First-principles data

r2SCAN gives tetragonal CaLaScSi2 [P4/mbm] a unit cell volume (Z = 4) of 496.6 Å³.
r2SCAN gives orthorhombic UVN2 [Pnma] a volume of the unit cell of 184.3 Å³ and a number of formula units Z of 4.
r2SCAN predicts that hexagonal Rb2CdO2 [P-62m] has a unit cell volume of 243.8 Å³, a number of formula units Z of 2 and a volume per atom of 24.38 Å³.
HSE06 gives CaAgCdSi2 [I-4m2] a unit cell volume of 202.6 Å³, a number of formula units Z of 2 and a volume per atom of 20.26 Å³.
HSE06 gives CaLuRh2 [Cmmm] a unit cell volume of 154.6 Å³ and a number of atoms in the cell of 8.
r2SCAN+rVV10 predicts that orthorhombic Ba2ZnP2 [Ibam] has a unit-cell volume of 564.6 Å³, a number of atoms in the cell of 20 and a volume per atom of 28.23 Å³.
PBEsol predicts that tetragonal Nb4Sn3 [I4/mmm] has a unit-cell volume of 268.3 Å³ and a number of atoms in the cell of 14.
MACE-MPA-0 (machine-learned potential) predicts that orthorhombic CoPdNi3 [Imm2] has a volume of the conventional unit cell (Z = 2) of 119.5 Å³ and a volume per atom of 11.95 Å³.
PET-OMat-S+D3(BJ) (machine-learned potential) gives orthorhombic CdPbSeTe [Pmm2] a cell volume V of 148.8 Å³ and a number of formula units Z of 1.
r2SCAN+rVV10 predicts that SrBe(OH)4 [Cc] has a unit cell volume of 344.4 Å³, a number of atoms in the cell of 40 and a volume per atom of 8.610 Å³.
r2SCAN predicts that tetragonal Sc2PdAu3 [P4mm] has a cell volume (Z = 1) of 107.7 Å³ and a volume per atom of 17.95 Å³.
r2SCAN gives monoclinic Ti8CdCu3 [C2/m] a cell volume (Z = 2) of 384.3 Å³ and a volume per atom of 16.01 Å³.
r2SCAN+rVV10 predicts that rhombohedral Tl2TiTeO6 [R3] has a unit cell volume (hexagonal axes, Z = 3) of 498.0 Å³.
r2SCAN predicts that hexagonal Ce2ReAl3 [P6_3/mmc] has a cell volume of 239.4 Å³ and a number of atoms in the cell of 12.
HSE06 predicts that hcp Cd [P63/mmc] has a cell volume of 44.09 Å³, a number of atoms in the cell of 2 and a volume per atom of 22.04 Å³.
SOGGA11-X predicts that trigonal InAl5As3P3 [P3m1] has a unit-cell volume (Z = 1) of 271.3 Å³ and a volume per atom of 22.60 Å³.
GFN1-xTB (tight binding) gives monoclinic Si3C2 [Cm] a cell volume of 258.8 Å³, a number of atoms in the cell of 20 and a volume per atom of 12.94 Å³.
SevenNet-l3i5 (machine-learned potential) gives tetragonal MgAg2SiS4 [I-42m] a unit cell volume of 355.4 Å³ and a number of atoms in the cell of 16.
r2SCAN gives tetragonal Sc5Ge3 [I4/mcm] a volume of the conventional unit cell of 647.0 Å³ and a number of formula units Z of 4.
PBEsol gives hexagonal CaAgP [P6_3/mmc] a volume of the conventional unit cell of 121.0 Å³ and a number of atoms in the cell of 6.
r2SCAN+rVV10 gives BaC2O4·H2O [C2/m] a cell volume (Z = 4) of 456.4 Å³.
SevenNet-l3i5 (machine-learned potential) predicts that monoclinic SrHOBr [C2/m] has a conventional cell volume (16 atoms) of 345.1 Å³.
MS2 predicts that SnSiC2 [Pmm2] has a unit-cell volume of 59.29 Å³ and a number of formula units Z of 1.
PET-OMat-S (machine-learned potential) predicts that tetragonal Nb2PtNi [I4/mmm] has a cell volume V of 124.0 Å³, a number of formula units Z of 2 and a volume per atom of 15.50 Å³.
PBEsol+SOC predicts that cubic CsYbCl3 has a volume of the unit cell (Z = 1) of 151.8 Å³.
PBEsol gives Ta13W6Tl [P4/nmm] a volume of the unit cell of 696.4 Å³ and a number of formula units Z of 2.
PET-OMAD-S (machine-learned potential) gives tetragonal PNO [P-4] a unit cell volume of 152.6 Å³ and a number of atoms in the cell of 12.
r2SCAN+D3(BJ) predicts that triclinic C17H15NO4 [P1] (remark: doubtful: the cell isn't fully relaxed) has a unit cell volume of 343.4 Å³ and a number of atoms in the cell of 37.
HSE06 predicts that tetragonal LaCu2SnGe [I4mm] has a unit cell volume of 200.4 Å³ and a number of formula units Z of 2.
PBEsol gives orthorhombic Cd2SbPO6 [Cmcm] a unit-cell volume (40 atoms) of 578.0 Å³.
PBEsol predicts that CrCoCu [Imm2] has a unit cell volume of 64.71 Å³ and a number of atoms in the cell of 6.
PBEsol gives tetragonal Hf2CrCd [P4/mmm] a conventional cell volume of 73.32 Å³ and a number of atoms in the cell of 4.